DFT results

crystal; symmetry; theory; Si rms displacement ⟨u²⟩^(1/2) per Cartesian component at 0 K [pm]; Si rms displacement ⟨u²⟩^(1/2) per Cartesian component at 300 K [pm]; Te rms displacement ⟨u²⟩^(1/2) per Cartesian component at 0 K [pm]; Te rms displacement ⟨u²⟩^(1/2) per Cartesian component at 300 K [pm]; Bi rms displacement ⟨u²⟩^(1/2) per Cartesian component at 0 K [pm]; Bi rms displacement ⟨u²⟩^(1/2) per Cartesian component at 300 K [pm]
BiSiTe3; P-31m, No. 162; DFT (r2SCAN); 5.2; 11.9; 4.3; 12.7; 3.9; 13.4